DFT results

cubic Ba12Ag6In (Im-3, no. 204)
functional: r²SCAN
principal component of the electric field gradient at the indium site: 0.00 ×10²¹ V/m²

Ag2ScAlTe4 (I-4)
functional: r²SCAN+rVV10
principal component of the electric field gradient at the scandium site: -1.18 ×10²¹ V/m²
asymmetry parameter of the electric field gradient at Sc: 0.00
magnitude of the Sc quadrupole coupling constant: 6.25 MHz
highest Sc NQR frequency: 1.34 MHz
principal component of the electric field gradient at the aluminum site: -0.075 ×10²¹ V/m²
asymmetry parameter of the electric field gradient at Al: 0.00

monoclinic Ra2LuAg5S6 (C2/m, no. 12)
functional: r²SCAN
principal component of the electric field gradient at the radium site: -7.22 ×10²¹ V/m²
asymmetry parameter of the electric field gradient at Ra: 0.35
principal component of the electric field gradient at the lutetium site: 7.49 ×10²¹ V/m²
asymmetry parameter of the electric field gradient at Lu: 0.31
magnitude of the Lu quadrupole coupling constant: 632 MHz
highest Lu NQR frequency: 134 MHz

orthorhombic YScCu2 (Amm2, no. 38)
functional: r²SCAN
principal component of the electric field gradient at the yttrium site: -2.70 ×10²¹ V/m²
asymmetry parameter of the electric field gradient at Y: 0.21
principal component of the electric field gradient at the scandium site: 1.13 ×10²¹ V/m²
asymmetry parameter of the electric field gradient at Sc: 0.01
magnitude of the Sc quadrupole coupling constant: 6.00 MHz
highest Sc NQR frequency: 1.28 MHz

AgZn(SeO4)2 (C2/m)
functional: r²SCAN
principal component of the electric field gradient at the selenium site: 0.61 ×10²¹ V/m²
asymmetry parameter of the electric field gradient at Se: 1

Ba2In3Ga4Al (P-4m2)
functional: r²SCAN
principal component of the electric field gradient at the barium site: 3.35 ×10²¹ V/m²
asymmetry parameter of the electric field gradient at Ba: 0.11
magnitude of the Ba quadrupole coupling constant: 19.1 MHz
highest Ba NQR frequency: 9.57 MHz
principal component of the electric field gradient at the aluminum site: -1.78 ×10²¹ V/m²
asymmetry parameter of the electric field gradient at Al: 0.00

In3(BF4)F2 (Cmcm)
functional: r²SCAN+rVV10
principal component of the electric field gradient at the boron site: -0.24 ×10²¹ V/m²
asymmetry parameter of the electric field gradient at B: 0.54
magnitude of the B quadrupole coupling constant: 0.232 MHz
highest B NQR frequency: 0.121 MHz

ScZrTe3 (C2/m)
functional: r²SCAN+rVV10
principal component of the electric field gradient at the scandium site: -1.02 ×10²¹ V/m²
asymmetry parameter of the electric field gradient at Sc: 0.83
magnitude of the Sc quadrupole coupling constant: 5.44 MHz
highest Sc NQR frequency: 1.08 MHz
principal component of the electric field gradient at the zirconium site: 1.96 ×10²¹ V/m²
asymmetry parameter of the electric field gradient at Zr: 0.68

orthorhombic SrAu5Al2 (Immm, no. 71)
functional: r²SCAN
principal component of the electric field gradient at the strontium site: -3.57 ×10²¹ V/m²
asymmetry parameter of the electric field gradient at Sr: 0.99
magnitude of the Sr quadrupole coupling constant: 26.3 MHz
highest Sr NQR frequency: 4.02 MHz
principal component of the electric field gradient at the aluminum site: 2.74 ×10²¹ V/m²
asymmetry parameter of the electric field gradient at Al: 0.61

tetragonal Nb2CoRu5B2 (P4/mbm, no. 127)
functional: r²SCAN
principal component of the electric field gradient at the niobium site: 4.04 ×10²¹ V/m²
asymmetry parameter of the electric field gradient at Nb: 0.50
magnitude of the Nb quadrupole coupling constant: 31.3 MHz
highest Nb NQR frequency: 5.10 MHz
principal component of the electric field gradient at the cobalt site: 1.85 ×10²¹ V/m²
asymmetry parameter of the electric field gradient at Co: 0.00

monoclinic Ag2SiF7 (C2/c, no. 15)
functional: r²SCAN+rVV10
principal component of the electric field gradient at the silver site: -13.4 ×10²¹ V/m²
asymmetry parameter of the electric field gradient at Ag: 0.82
principal component of the electric field gradient at the silicon site: -0.31 ×10²¹ V/m²
asymmetry parameter of the electric field gradient at Si: 0.42

tetragonal CsZrF5 (P4/mmm, no. 123)
functional: r²SCAN
principal component of the electric field gradient at the cesium site: -5.32 ×10²¹ V/m²
asymmetry parameter of the electric field gradient at Cs: 0.00
magnitude of the Cs quadrupole coupling constant: 0.441 MHz
highest Cs NQR frequency: 0.094 MHz
principal component of the electric field gradient at the zirconium site: 16.1 ×10²¹ V/m²
asymmetry parameter of the electric field gradient at Zr: 0.00

hexagonal Sc3CuAu2Zn3 (P-62m, no. 189)
functional: r²SCAN
principal component of the electric field gradient at the scandium site: 1.57 ×10²¹ V/m²
asymmetry parameter of the electric field gradient at Sc: 0.60
magnitude of the Sc quadrupole coupling constant: 8.36 MHz
highest Sc NQR frequency: 1.72 MHz
principal component of the electric field gradient at the copper site: 0.73 ×10²¹ V/m²
asymmetry parameter of the electric field gradient at Cu: 0.00

layered LiFeO2 (R-3m)
functional: r²SCAN+U
principal component of the electric field gradient at the oxygen site: -0.78 ×10²¹ V/m²
asymmetry parameter of the electric field gradient at O: 0.00
magnitude of the O quadrupole coupling constant: 0.481 MHz
highest O NQR frequency: 0.144 MHz

rhombohedral VRh4Zn3 (R-3m, no. 166)
functional: r²SCAN
principal component of the electric field gradient at the vanadium site: -0.42 ×10²¹ V/m²
asymmetry parameter of the electric field gradient at V: 0.00
magnitude of the V quadrupole coupling constant: 0.530 MHz
highest V NQR frequency: 0.114 MHz

monoclinic calcium copper selenite (C2/c, no. 15)
functional: r²SCAN+U
principal component of the electric field gradient at the calcium site: -0.59 ×10²¹ V/m²
asymmetry parameter of the electric field gradient at Ca: 0.85
magnitude of the Ca quadrupole coupling constant: 0.579 MHz
highest Ca NQR frequency: 0.114 MHz
principal component of the electric field gradient at the copper site: -8.63 ×10²¹ V/m²
asymmetry parameter of the electric field gradient at Cu: 0.09

ScHf2Ir9 (P4/mmm)
functional: r²SCAN
principal component of the electric field gradient at the scandium site: 0.15 ×10²¹ V/m²
asymmetry parameter of the electric field gradient at Sc: 0.00
magnitude of the Sc quadrupole coupling constant: 0.817 MHz
highest Sc NQR frequency: 0.175 MHz
asymmetry parameter of the electric field gradient at Hf: 0.00

rhombohedral K6FeF12 (R-3, no. 148)
functional: r²SCAN+U
principal component of the electric field gradient at the potassium site: 1.65 ×10²¹ V/m²
asymmetry parameter of the electric field gradient at K: 0.80
magnitude of the K quadrupole coupling constant: 2.40 MHz
highest K NQR frequency: 1.32 MHz
principal component of the electric field gradient at the iron site: 1.62 ×10²¹ V/m²
asymmetry parameter of the electric field gradient at Fe: 0.00

tetragonal Tl2BaSnSe4 (I-42m, no. 121)
functional: r²SCAN+rVV10
principal component of the electric field gradient at the tin site: 0.34 ×10²¹ V/m²
asymmetry parameter of the electric field gradient at Sn: 0.00
principal component of the electric field gradient at the selenium site: 29.7 ×10²¹ V/m²
asymmetry parameter of the electric field gradient at Se: 0.07

Rh4Pd (Immm)
functional: r²SCAN
principal component of the electric field gradient at the palladium site: -2.18 ×10²¹ V/m²
asymmetry parameter of the electric field gradient at Pd: 0.03
magnitude of the Pd quadrupole coupling constant: 34.7 MHz
highest Pd NQR frequency: 10.4 MHz

monoclinic RbThTe2Cl (P21/m, no. 11)
functional: r²SCAN+rVV10
principal component of the electric field gradient at the rubidium site: -1.34 ×10²¹ V/m²
asymmetry parameter of the electric field gradient at Rb: 0.83
magnitude of the Rb quadrupole coupling constant: 4.34 MHz
highest Rb NQR frequency: 2.41 MHz
principal component of the electric field gradient at the thorium site: -8.43 ×10²¹ V/m²
asymmetry parameter of the electric field gradient at Th: 0.97

orthorhombic La6Ir4Ag (Cmcm, no. 63)
functional: r²SCAN
principal component of the electric field gradient at the silver site: 0.81 ×10²¹ V/m²

LaRhIr2Al4 (R-3m)
functional: r²SCAN
principal component of the electric field gradient at the lanthanum site: -2.36 ×10²¹ V/m²
asymmetry parameter of the electric field gradient at La: 0.00
magnitude of the La quadrupole coupling constant: 11.8 MHz
highest La NQR frequency: 2.52 MHz
principal component of the electric field gradient at the rhodium site: -0.62 ×10²¹ V/m²
asymmetry parameter of the electric field gradient at Rh: 0.00

Sr2LuCrO6 (C2/m)
functional: r²SCAN+U
principal component of the electric field gradient at the strontium site: -1.96 ×10²¹ V/m²
asymmetry parameter of the electric field gradient at Sr: 0.59
magnitude of the Sr quadrupole coupling constant: 14.4 MHz
highest Sr NQR frequency: 2.33 MHz
principal component of the electric field gradient at the lutetium site: 6.23 ×10²¹ V/m²
asymmetry parameter of the electric field gradient at Lu: 0.81